Simulation summary

Fe3 Mn1 Si4 (R3, no. 146) by PBEsol+DMFT at 600 K with a fixed double counting → magnetic ions' share of the states at the poorer edge of the gap by DMFT, taken as 0 if there is no gap or a wide band sets it 0.00 %
Ge1 Ti1 Y1 (Pnma, no. 62), double counting: fixed, bands: pbesol, kelvin: 600 by PBEsol+DMFT at 600 K with a fixed double counting → magnetic ions' share of the states at the poorer edge of the gap by DMFT, taken as 0 if there is no gap or a wide band sets it 0.00 %
Al3 C3 V1 (P6_3/mmc, no. 194), u: 6.6, j: 0.76, double counting: fixed, bands: r2scan, kelvin: 600 by r²SCAN+DMFT at 600 K with U = 6.6 eV, J = 0.76 eV and a fixed double counting → magnetic ions' share of the states at the poorer edge of the gap by DMFT, taken as 0 if there is no gap or a wide band sets it 0.00 %
Fe3 Ru1 Sc2 (P6_3/mmc, no. 194), double counting: fixed, bands: r2scan, kelvin: 600 by r²SCAN+DMFT at 600 K with a fixed double counting → magnetic ions' share of the states at the poorer edge of the gap by DMFT, taken as 0 if there is no gap or a wide band sets it 0.00 %
Ca1 N12 Na1 Ni2 Ti8 (C2/m, no. 12), u: 8.1, double counting: fixed, bands: r2scan, kelvin: 600 by r²SCAN+DMFT at 600 K with U = 8.1 eV and a fixed double counting → magnetic ions' share of the states at the poorer edge of the gap by DMFT, taken as 0 if there is no gap or a wide band sets it 0.00 %
B1 Co3 (Cmcm, no. 63), double counting: fixed, kelvin: 600 by PBEsol+DMFT at 600 K with a fixed double counting → magnetic ions' share of the states at the poorer edge of the gap by DMFT, taken as 0 if there is no gap or a wide band sets it 0.00 %
Cu1 N2 Ni1 Sr2 (Pmmm, no. 47) by PBEsol+DMFT at 600 K → magnetic ions' share of the states at the poorer edge of the gap by DMFT, taken as 0 if there is no gap or a wide band sets it 0.00 %
Fe3 Mg1 Ni4 Sb4 (P-43m, no. 215), double counting: fixed, bands: r2scan, kelvin: 600 by r²SCAN+DMFT at 600 K with a fixed double counting → magnetic ions' share of the states at the poorer edge of the gap by DMFT, taken as 0 if there is no gap or a wide band sets it 0.00 %, mean lasting moment of the Fe atoms by DMFT 2.65 μB
Ni2CoS6 (Pbca), double counting: fixed, bands: r2scan, kelvin: 600 by r²SCAN+DMFT at 600 K with a fixed double counting → magnetic ions' share of the states at the poorer edge of the gap by DMFT, taken as 0 if there is no gap or a wide band sets it 0.00 %
Pd7 Te1 (Fm-3m, no. 225) by r²SCAN+DMFT at 600 K with a fixed double counting → magnetic ions' share of the states at the poorer edge of the gap by DMFT, taken as 0 if there is no gap or a wide band sets it 0.00 %
Ni2V2O7 (P21/c) by r²SCAN+DMFT at 600 K → magnetic ions' share of the states at the poorer edge of the gap by DMFT, taken as 0 if there is no gap or a wide band sets it 4 %
Ge2 Mn1 Ni3 (P6_3/mmc, no. 194) by r²SCAN+DMFT at 600 K with a fixed double counting → magnetic ions' share of the states at the poorer edge of the gap by DMFT, taken as 0 if there is no gap or a wide band sets it 0.00 %